Task: estimate the r²SCAN result for tripod kagome Mg2Gd3Sb3O14.
Answer: magnetization M 0.32 μB/atom

Task: estimate the r²SCAN result for Sc7NCl12 (R-3).
Answer: magnetization M 0.00 μB/atom

Q: What does r²SCAN give for Sc6C3P (P21/m)?
A: The magnetization M is 0.00 μB/atom.

Task: estimate the AM05 result for La4Cu6MnS10 (P-1).
Answer: magnetization M 0.24 μB/atom

Q: What does r²SCAN give for Cu3RhNi4 (P2/c)?
A: The magnetization M is 0.40 μB/atom.

Task: estimate the r²SCAN result for VZrTiTe6 (Cm).
Answer: magnetization M 0.20 μB/atom

Task: estimate the r2SCAN+rVV10 result for Np3PaRb4Te8 (R-3m).
Answer: magnetization M 0.88 μB/atom